According to r2SCAN+rVV10, Y2MgTe4 (C2/m) has a constant-volume heat capacity at 50 K of 77.7 J/(mol K), a constant-volume heat capacity at 100 K of 134.4 J/(mol K), a constant-volume heat capacity at 200 K of 162.4 J/(mol K), a constant-volume heat capacity at 298 K of 168.7 J/(mol K), a constant-volume heat capacity at 600 K of 172.9 J/(mol K) and a constant-volume heat capacity at 1000 K of 174.3 J/(mol K).